CrOF2 (C2/c) was studied in r2SCAN+rVV10, where its unit cell volume (16 atoms) equals 175.2 Å³.
ThCr2Si2-type SrCo2Si2 was studied in DFT-HSE06, where its unit cell volume (Z = 2) equals 163.2 Å³.
UTiF7 (P21) was studied in r2SCAN+U, where its unit cell volume (Z = 2) equals 277.2 Å³ and its volume per atom equals 15.40 Å³.
Cu2MoTe5 (P1) was studied in r2SCAN+rVV10, where its unit cell volume (56 atoms) equals 1467 Å³ and its volume per atom equals 26.20 Å³.
Within rSCAN, CdInGaGeN4 (I-4) is found to have a unit cell volume of 211.2 Å³ and a number of atoms in the cell of 16.
SrAg3Au8 (R3m) was studied in DFT-r2SCAN, where its unit cell volume (hexagonal axes) equals 716.8 Å³, its number of formula units Z equals 3 and its volume per atom equals 19.91 Å³.
Within PET-OMAD-S (machine-learned potential), GaAl3Sb4 (Pmm2) is found to have a unit cell volume of 222.6 Å³ and a number of formula units Z of 1.
Within DFT-r2SCAN, SrCuScSe3 (Cmcm) is found to have a unit cell volume (24 atoms) of 545.0 Å³.